CaZrO<sub>3</sub> (space group Pnma, no. 62)
functional: r2SCAN
⟨V<sub>Bader</sub>⟩(Ca): 11.2 Å^3
⟨V<sub>Bader</sub>⟩(Zr): 10.0 Å^3
⟨V<sub>Bader</sub>⟩(O): 13.0 Å^3

ZnIn2 (space group Fm-3m)
functional: r2SCAN
Zn-3d N(E<sub>F</sub>) per eV per Zn atom: 0.011
In-5s N(E<sub>F</sub>) per eV per In atom: 0.10
In-5p N(E<sub>F</sub>) per eV per In atom: 0.35

ScPd<sub>2</sub>Si<sub>2</sub> (space group I4/mmm, no. 139)
functional: r2SCAN
absorptive part of the interband relative permittivity at 3 eV: 11
absorptive part of the interband relative permittivity at 5 eV: 8.4

ullmannite-type PdSbS
functional: PBEsol with spin–orbit coupling
superconducting energy gap: 0.043 meV
London magnetic penetration depth: 89 nm
coherence length in the superconducting state: 1100 nm
phonon-enhanced Sommerfeld coefficient: 4.9 mJ/(K² mol of formula units)
Fermi-level density of states g(E<sub>F</sub>) summed over spin: 0.50 per eV per atom
plasma energy ħω_p: 2.6 eV

SrMnAgP (space group P4/nmm)
functional: r2SCAN
unscreened free-carrier plasma energy ħω_p: 1.90 eV
lowest bare plasma energy over all polarisations: 1.32 eV
lowest plasmon frequency: 12.15 eV
total solar absorptance of an opaque surface: 55 %
VLT (10 nm film): 49 %
spectral width of the hyperbolic regime: 0.00 eV

C<sub>11</sub>H<sub>8</sub>BrHgI<sub>2</sub>N<sub>3</sub>O (space group C2/m, no. 12)
functional: r2SCAN+rVV10
Hg 5d electron count per atom (filled states): 9.9
band center ε_5d − E<sub>VBM</sub> of occupied Hg states: -6.45 eV
C 2p electron count per atom (filled states): 2.6
band center ε_2p − E<sub>VBM</sub> of occupied C states: -5.17 eV
O 2p electron count per atom (filled states): 4.6
band center ε_2p − E<sub>VBM</sub> of occupied O states: -3.09 eV

Ca<sub>2</sub>PrZn (space group I4/mmm, no. 139)
functional: r2SCAN+rVV10
remark: 4f moments left out
net spin moment: 0.0 Bohr magnetons per atom

Cr2Au5Si (space group Pbam)
functional: HSE06
remark: not the ground state
calculated band gap E<sub>g</sub>: 0.0 eV

Ibam Ba2ZnSb2(010) on Pnna GeAsSe(001)
functional: r2SCAN+rVV10
work per unit area to separate the interface into two free surfaces: 0.51 J/m2
d<sub>min</sub> (film–substrate): 3.38 Å
interface dipole (ID): -1.18 eV

C<sub>9</sub>H<sub>16</sub>B<sub>10</sub>O (space group P-1, no. 2)
functional: r2SCAN+rVV10
n-type DOS effective mass: 7.7 mₑ
conduction-band effective DOS at 300 K: 5.3e+20 per cm³
splitting between the lowest and second-lowest conduction bands: 0.03 eV
effective mass (holes): 6.8 mₑ
m<sub>h</sub>* (DOS): 8.2 mₑ
valence band effective density of states N<sub>v</sub> at 300 K: 5.9e+20 per cm³

C<sub>12</sub>H<sub>7</sub>Br<sub>3</sub>O (space group P-1, no. 2)
functional: r2SCAN+rVV10
hole effective mass at 10° from [111]: 7.3 mₑ
hole effective mass at 8° from [11−1]: 9.3 mₑ
hole mass 17° off the a-axis: 23 mₑ

YNbGe (space group I4/mmm)
functional: r2SCAN
EFG tensor eigenvalue V<sub>zz</sub> for Y: -2.12 ×10²¹ V/m²
asymmetry parameter η of the Y EFG tensor: 0.00
EFG tensor eigenvalue V<sub>zz</sub> for Nb: -1.46 ×10²¹ V/m²
asymmetry parameter η of the Nb EFG tensor: 0.98
magnitude of e²qQ/h at the Nb site: 11.3 MHz
highest NQR transition frequency for Nb: 1.73 MHz

CaAu<sub>2</sub>Zn<sub>6</sub> (space group P4/mmm, no. 123)
functional: r2SCAN
unscreened free-carrier plasma energy ħω_p: 7.18 eV
lowest bare plasma energy over all polarisations: 6.09 eV
lowest plasmon frequency: 11.56 eV
localised surface plasmon Q factor (−ε<sub>1</sub>/ε<sub>2</sub>) for 633 nm light: 1.2
total solar absorptance of an opaque surface: 21 %
VLT (10 nm film): 24 %

CeRu4As12 (space group Im-3), Mössbauer hyperfine parameters of 99Ru
functional: r2SCAN
Ru isomer shift relative to Ru metal: -0.37 mm/s
Ru quadrupole coupling constant: 0.48 mm/s
EFG tensor eigenvalue V<sub>zz</sub> for Ru: 6.18 ×10²¹ V/m²
asymmetry parameter η of the Ru EFG tensor: 0.00

Li<sub>4</sub>CuNCl<sub>2</sub> (space group Immm, no. 71)
functional: PET-OMat-S (machine-learned potential)
formation enthalpy: -1.1 eV/atom

Ca<sub>4</sub>As<sub>2</sub>O(001) (I4/mmm)/InGaSb<sub>2</sub>(001) (P-4m2) [zincblende (100)]
functional: r2SCAN+rVV10 with HSE06 band edges
valence band offset ΔE<sub>v</sub> (positive if lower in InGaSb<sub>2</sub>): -0.97 eV
conduction band offset ΔE<sub>c</sub> (positive if lower in InGaSb<sub>2</sub>): 0.78 eV